Calculated properties

formula, space group, functional, result
BaZnGa, P-6m2, r2SCAN meta-GGA, plasma frequency 4.29 eV; rms Fermi velocity 5.34 ×10⁵ m/s; resistivity times mean free path 16.3 ×10⁻¹⁶ Ω m²; lowest plasma frequency 1.98 eV; highest plasma frequency 5.07 eV; resistivity times mean free path along best axis 12.3 ×10⁻¹⁶ Ω m²
BaSc2F8, C2, r2SCAN meta-GGA, highest polar longitudinal frequency 633 cm-1